First-principles data

uranium nitride chloride (UNCl) in R-3m, rhombohedral by r2SCAN+rVV10 → conventional cell volume (hexagonal axes) 358.0 Å³, number of atoms in the cell 18
AlZr2Hf4As2 in Amm2, orthorhombic by DFT-r2SCAN → conventional cell volume 356.3 Å³, number of atoms in the cell 18, volume per atom 19.79 Å³
Sn2Ir2Mg in P-3m1, trigonal by OFR2 → conventional cell volume 92.99 Å³, number of atoms in the cell 5, volume per atom 18.60 Å³
CrTi2 in Cmcm, orthorhombic by HISS → conventional cell volume 181.3 Å³, number of formula units Z 4
Zn2CuRu in Fm-3m, cubic by DFT-r2SCAN → conventional cell volume 205.9 Å³, number of formula units Z 4, volume per atom 12.87 Å³
Zn2NI in Pnma, orthorhombic by DFT-HSE06 → conventional cell volume 321.0 Å³, number of formula units Z 4
InNiPdY in F-43m, cubic by DFT-PBEsol → conventional cell volume (16 atoms) 283.0 Å³, volume per atom 17.69 Å³
SrPd2SnP in I4mm by DFT-r2SCAN → conventional cell volume (Z = 2) 206.4 Å³
AlGaYN3 in P21, monoclinic by DFT-PBE → conventional cell volume 157.0 Å³, number of atoms in the cell 12, volume per atom 13.08 Å³
SnBe2Ag2S5 in C2, monoclinic by r2SCAN+rVV10 → conventional cell volume 775.6 Å³, number of formula units Z 4
AlYGeO5 in Pbam, orthorhombic by DFT-r2SCAN → conventional cell volume 338.6 Å³, number of formula units Z 4
Ni2Zr3Sc in Cmmm, orthorhombic by DFT-r2SCAN → conventional cell volume 442.3 Å³, number of formula units Z 4, volume per atom 18.43 Å³
Pd2S in P63/mmc, hexagonal by DFT-PBEsol → conventional cell volume 92.56 Å³, number of atoms in the cell 6
CdZn7S7Se in P3m1 by Stillinger-Weber (force field) → conventional cell volume 331.2 Å³, number of atoms in the cell 16
Ga2YSi2 in P-3m1, trigonal by DFT-r2SCAN → conventional cell volume (5 atoms) 100.5 Å³
TbScO3 in Pnma by optB88-vdW → conventional cell volume (20 atoms) 248.4 Å³
Fe2BaSb2 in I4/mmm, tetragonal by DFT-r2SCAN (remark: not the ground state; doubtful: it relaxed to a cell whose proportions differ from the given one's by over 8%) → conventional cell volume 251.1 Å³, number of formula units Z 2, volume per atom 25.11 Å³
K2Be2AsBi in P-6m2, hexagonal by SCAN → conventional cell volume (Z = 1) 155.4 Å³
Ru4TaTi3 in P4/mmm, tetragonal by PET-OMat-S (machine-learned potential) → conventional cell volume 119.6 Å³, number of formula units Z 1
InAlN2 in R-3m, rhombohedral by PET-OMat-S (machine-learned potential) → conventional cell volume (hexagonal axes) 128.3 Å³, number of formula units Z 3, volume per atom 10.69 Å³
rhombohedral indium monoselenide by DFT-HSE06 → conventional cell volume (hexagonal axes, 12 atoms) 387.2 Å³
RhMo in P4/mmm, tetragonal by DFT-r2SCAN → conventional cell volume (Z = 1) 29.07 Å³
Cd4Pb6Se4TeS5 in Pm, monoclinic by DFT-PBEsol → conventional cell volume 499.8 Å³, number of atoms in the cell 20
MgNi3B in Pm-3m by LAK → conventional cell volume (Z = 1) 58.14 Å³, volume per atom 11.63 Å³